r²SCAN predicts that K2 O12 Pa1 Te3 (R-3m) has a states at Fermi level with spin-orbit coupling of 0.08 per eV per atom. r²SCAN predicts that Al8 Cu4 Th1 (I4/mmm) has a states at Fermi level with spin-orbit coupling of 0.36 per eV per atom. r²SCAN gives Ag1 Cu1 In1 Pt1 (F-43m) a states at Fermi level with spin-orbit coupling of 0.32 per eV per atom. r²SCAN predicts that Cu1 Lu1 Sn1 (P6$_{3}$mc) has a states at Fermi level with spin-orbit coupling of 0.12 per eV per atom. r2SCAN+rVV10 gives Ni3 Te4 (R-3m) a states at Fermi level with spin-orbit coupling of 0.50 per eV per atom. r²SCAN gives NdNiSb2 (P4/nmm) a states at Fermi level with spin-orbit coupling of 0.58 per eV per atom. r²SCAN predicts that Co3 Ta2 Zn2 (R-3m) has a states at Fermi level with spin-orbit coupling of 0.35 per eV per atom and a cohesive energy with spin-orbit coupling of 4.64 eV/atom. r²SCAN gives Na5 O6 W1 (C2/m) a states at Fermi level with spin-orbit coupling of 0.38 per eV per atom and a cohesive energy with spin-orbit coupling of 4.44 eV/atom. r²SCAN predicts that Fe1 P2 Ta1 (Pnma) has a states at Fermi level with spin-orbit coupling of 0.41 per eV per atom and a cohesive energy with spin-orbit coupling of 5.36 eV/atom. r²SCAN gives Nb2AuC (R-3m) a states at Fermi level with spin-orbit coupling of 0.53 per eV per atom. r²SCAN gives Al2 Cu1 Ni2 Pt1 Ti2 (P-4m2) a states at Fermi level with spin-orbit coupling of 0.57 per eV per atom and a cohesive energy with spin-orbit coupling of 4.99 eV/atom. r²SCAN predicts that Au3 Ba2 Pd1 Zn4 (P-4m2) has a states at Fermi level with spin-orbit coupling of 0.46 per eV per atom. r2SCAN+U predicts that Bi3 Mn2 Ni1 O9 (C2/c) has a states at Fermi level with spin-orbit coupling of 0.07 per eV per atom. r²SCAN predicts that Hf2NbMn8Al (P3m1) has a states at Fermi level with spin-orbit coupling of 0.73 per eV per atom and a cohesive energy with spin-orbit coupling of 4.13 eV/atom. r²SCAN gives Bi1 La1 Rh1 (P-62m) a states at Fermi level with spin-orbit coupling of 0.43 per eV per atom. r²SCAN gives Bi3 Hf5 Zn1 (P6$_{3}$/mcm) a states at Fermi level with spin-orbit coupling of 0.44 per eV per atom. r²SCAN predicts that Al2 C3 Hf5 (R-3m) has a states at Fermi level with spin-orbit coupling of 0.24 per eV per atom and a cohesive energy with spin-orbit coupling of 6.86 eV/atom. r²SCAN predicts that Mo1 Pt1 (Pmma) has a states at Fermi level with spin-orbit coupling of 0.71 per eV per atom. r²SCAN predicts that Al4 Sn3 Sr11 (Fm-3m) has a states at Fermi level with spin-orbit coupling of 0.23 per eV per atom. r²SCAN predicts that In1 Pt2 Sb1 Sr1 (P2$_{1}$/m) has a states at Fermi level with spin-orbit coupling of 0.50 per eV per atom. r²SCAN predicts that Er2Au (Pnma) has a states at Fermi level with spin-orbit coupling of 0.72 per eV per atom. r²SCAN gives Ga1 Mn1 Pt1 V1 (F-43m) a states at Fermi level with spin-orbit coupling of 0.34 per eV per atom. r2SCAN+rVV10 predicts that In4Bi (Cmce) has a states at Fermi level with spin-orbit coupling of 0.46 per eV per atom. r²SCAN predicts that PdIn6Sn2 (Amm2) has a states at Fermi level with spin-orbit coupling of 0.43 per eV per atom.